First-principles data

## TlTaBr3Cl3 [R3m, rhombohedral]
r²SCAN+rVV10 results
conventional cell volume (hexagonal axes): 766.8 Å³
number of formula units Z: 3

## SrAg2In6 [P4/mmm, tetragonal]
r2SCAN meta-GGA results
unit cell volume: 231.0 Å³
number of formula units Z: 1
volume per atom: 25.67 Å³

## WNb [Fd-3m, cubic]
r2SCAN meta-GGA results
unit cell volume: 267.8 Å³
number of atoms in the cell: 16

## In3Sb2P [I-4m2, tetragonal]
PET-OMat-S (machine-learned potential) results
conventional cell volume (12 atoms): 395.7 Å³
volume per atom: 32.98 Å³

## TiGe2 [P21/m]
r2SCAN meta-GGA results
cell volume (Z = 2): 96.40 Å³

## GaBAsSb [R3m, rhombohedral]
MACE-MPA-0 (machine-learned potential) results
unit-cell volume (hexagonal axes, Z = 3): 251.6 Å³

## Sc3Ti5N8 [R-3m, rhombohedral]
GGA-PBEsol results
conventional cell volume (hexagonal axes): 473.8 Å³
number of atoms in the cell: 48

## PdV2O6 [C2/m, monoclinic]
r2SCAN meta-GGA results
unit cell volume (Z = 2): 268.1 Å³
volume per atom: 14.89 Å³

## Tl2WO6 [Pbcn, orthorhombic]
r2SCAN meta-GGA results
unit cell volume (36 atoms): 483.1 Å³

## Sc2PdAg [Fm-3m]
HSE06 hybrid DFT results
unit cell volume (Z = 4): 304.5 Å³

## Pt8B7 [Cm]
GGA-PBE results
unit cell volume (Z = 2): 417.0 Å³
volume per atom: 13.90 Å³

## TiV3O9 [C2/m, monoclinic]
r²SCAN+U results
unit cell volume: 619.8 Å³
number of atoms in the cell: 52

## HfVAs [Pnma]
r2SCAN meta-GGA results
cell volume V (12 atoms): 193.8 Å³
volume per atom: 16.15 Å³

## L12 Pd3Pb
r2SCAN meta-GGA results
unit cell volume: 67.48 Å³
number of atoms in the cell: 4
volume per atom: 16.87 Å³

## ZnAlSbS [R3m]
mBEEF results
cell volume (hexagonal axes): 298.3 Å³
number of formula units Z: 3

## SrAgSCl [P4/nmm]
GGA-PBEsol results
volume of the conventional unit cell (Z = 2): 175.7 Å³